Formula & Space group & Case & Theory & Remark & Result \\
\hline
ordered PbZr0.8Ti0.2O3 & P1 & - & r2SCAN meta-GGA & - & average volume per atom 14.1 Å³/atom \\
Mg7NiO8 & P4/mmm & - & r2SCAN+U & - & energy above hull (E_hull) 1 meV atom⁻¹; crystallographic density Dx 3.99 g cm⁻³ \\
Ca2Au2ZnIn3 & Cm & - & r2SCAN meta-GGA & - & Re εr at 633 nm wavelength -2.9; imaginary permittivity ε″ at 633 nm 20 \\
SnO(001)/GeSe(001) & - & - & r2SCAN+rVV10 & - & ideal work of separation (W_sep) 0.357 J m-2; shortest interatomic distance across the interface 3.16 Å; interface dipole -0.185 eV \\
Rb2CdU2Te6 & C2/m & - & r2SCAN+rVV10 shifted to the HSE06 gap & - & index of refraction along a at a wavelength of 589 nm 1.85; n (E ∥ b, λ = 589 nm) 1.50; refractive index at 589 nm normal to the ab plane 2.40 \\
Al10Ge2O19(110) & Cmc21 & outermost layer AlO2, subsurface AlO, AlO2 and AlO2, from the bulk band edges & HSE06 hybrid DFT & - & VBM depth below vacuum 7.78 eV \\
Sc3NiPt2In3 & P-62m & - & r2SCAN meta-GGA & - & spectral reflectance R(λ) at 450 nm 49 %; spectral reflectance R(λ) at 550 nm 56 %; spectral reflectance R(λ) at 633 nm 57 %; spectral reflectance R(λ) at 650 nm 56 % \\
NbMo5 & C2/m & - & r2SCAN meta-GGA & metallic, and in good metals electrons carry most of the heat & Pugh's ductility index (B/G) 2.23; longitudinal acoustic velocity 6.42 km s⁻¹; transverse sound velocity 3.40 km s⁻¹; mean sound speed 3.80 km s⁻¹; Debye temperature TD 449 K; minimal lattice thermal conductivity (k_min) 1.2 W m⁻¹ K⁻¹ \\
HfIrCuAl & F-43m & - & MS0 & - & average volume per atom 15.0 Å³/atom \\
Ti2NiPd6 & Fmmm & - & r2SCAN meta-GGA & metallic, and in good metals electrons carry most of the heat & Pugh's ductility index (B/G) 2.87; longitudinal acoustic velocity 5.09 km s⁻¹; transverse sound velocity 2.48 km s⁻¹; mean sound speed 2.79 km s⁻¹; Debye temperature TD 340 K; minimal lattice thermal conductivity (k_min) 0.94 W m⁻¹ K⁻¹ \\
ordered Cd0.625Hg0.375S & P3m1 & +0.8% biaxial strain in the (11-20) plane & DFT (PBEsol) & - & strain energy 0.668 meV atom⁻¹; average of the two in-plane principal stresses (tension taken as positive) 0.635 GPa \\
BaNi2As4 & Fddd & - & r2SCAN meta-GGA & - & absorption cross section per particle volume (C_abs/V) for a small sphere immersed in water, 400 to 700 nm 18 μm²/μm³; absorption cross section per particle volume (C_abs/V) for a small sphere immersed in water, 700 to 1350 nm 6.7 μm²/μm³ \\